Computed values

| compound | symmetry | functional | result |
|---|---|---|---|
| Cu3I4 | P-43m | r2SCAN+rVV10 | states at Fermi level with spin-orbit coupling 0.57 per eV per atom |
| HfPdIn | P-62c, No. 190 | r2SCAN | states at Fermi level with spin-orbit coupling 0.35 per eV per atom |
| BaSrSb | F-43m | r2SCAN+rVV10 | states at Fermi level with spin-orbit coupling 0.52 per eV per atom |
| Ca3Pt8Bi | R3m | r2SCAN | states at Fermi level with spin-orbit coupling 0.53 per eV per atom |
| SrNi3Ir2 | Cmcm, No. 63 | r2SCAN | states at Fermi level with spin-orbit coupling 0.90 per eV per atom |
| AuIr5S8 | F-43m, No. 216 | r2SCAN | states at Fermi level with spin-orbit coupling 0.41 per eV per atom |
| LaAuZn | P63/mmc, No. 194 | r2SCAN | states at Fermi level with spin-orbit coupling 0.57 per eV per atom |
| Ti5Ta4Nb | C2/m, No. 12 | r2SCAN | states at Fermi level with spin-orbit coupling 1.41 per eV per atom; cohesive energy with spin-orbit coupling 5.90 eV/atom |
| CaAu3Bi | Cmcm, No. 63 | r2SCAN | states at Fermi level with spin-orbit coupling 0.43 per eV per atom |
| Hf2ZrAs | Cmcm, No. 63 | r2SCAN | states at Fermi level with spin-orbit coupling 0.57 per eV per atom |
| FeCr2IrO8 | Cmmm, No. 65 | r2SCAN+U | states at Fermi level with spin-orbit coupling 0.37 per eV per atom |
| Nb4VW3 | Pmmn, No. 59 | r2SCAN | states at Fermi level with spin-orbit coupling 0.89 per eV per atom; cohesive energy with spin-orbit coupling 6.61 eV/atom |
| Y2AuIn | P4/mmm, No. 123 | r2SCAN | states at Fermi level with spin-orbit coupling 0.56 per eV per atom |
| Ca5Au3 | P63/mcm, No. 193 | r2SCAN | states at Fermi level with spin-orbit coupling 0.62 per eV per atom |
| TiTa3Fe8 | R3m, No. 160 | r2SCAN | states at Fermi level with spin-orbit coupling 0.87 per eV per atom; cohesive energy with spin-orbit coupling 5.45 eV/atom |
| ScIrB4 | Pbam, No. 55 | r2SCAN | states at Fermi level with spin-orbit coupling 0.22 per eV per atom; cohesive energy with spin-orbit coupling 6.49 eV/atom |
| Sc3PdPt2In3 | P-62m, No. 189 | r2SCAN | states at Fermi level with spin-orbit coupling 0.56 per eV per atom |
| Ca2Bi3 | Pnna, No. 52 | r2SCAN+rVV10 | states at Fermi level with spin-orbit coupling 0.28 per eV per atom |
| TiWB2 | Pmc21, No. 26 | r2SCAN | states at Fermi level with spin-orbit coupling 0.16 per eV per atom; cohesive energy with spin-orbit coupling 6.96 eV/atom |
| VNi3Pt4 | I4/mmm, No. 139 | r2SCAN | states at Fermi level with spin-orbit coupling 1.19 per eV per atom; cohesive energy with spin-orbit coupling 5.16 eV/atom |
| Tl2Cu2UTe4 | C2/m, No. 12 | r2SCAN+rVV10 | states at Fermi level with spin-orbit coupling 0.27 per eV per atom |
| PtInSb | F-43m, No. 216 | r2SCAN | states at Fermi level with spin-orbit coupling 0.29 per eV per atom |
| Ni5GeSb | P4/mmm | r2SCAN | states at Fermi level with spin-orbit coupling 0.48 per eV per atom |
| BaMgPt | P4/nmm | r2SCAN | states at Fermi level with spin-orbit coupling 0.27 per eV per atom |
| CoPd3Te8 | C2/m, No. 12 | r2SCAN+rVV10 | states at Fermi level with spin-orbit coupling 0.36 per eV per atom |
| Ti10PdSb5 | I422 | r2SCAN | states at Fermi level with spin-orbit coupling 0.60 per eV per atom |
| TiTaRhAu | P4mm, No. 99 | r2SCAN | states at Fermi level with spin-orbit coupling 0.46 per eV per atom |
| ScRh4Sn6 | I-42m, No. 121 | r2SCAN | states at Fermi level with spin-orbit coupling 0.47 per eV per atom |
| HfFe2Si2 | I4/mmm, No. 139 | r2SCAN | states at Fermi level with spin-orbit coupling 0.26 per eV per atom; cohesive energy with spin-orbit coupling 5.40 eV/atom |
| NiAu6Zn12 | R-3m | r2SCAN | states at Fermi level with spin-orbit coupling 0.27 per eV per atom |
| Pu2Ru2CP2 | C2/m, No. 12 | r2SCAN | states at Fermi level with spin-orbit coupling 0.69 per eV per atom |
| ZrPt5As | P4/mmm, No. 123 | r2SCAN | states at Fermi level with spin-orbit coupling 0.41 per eV per atom |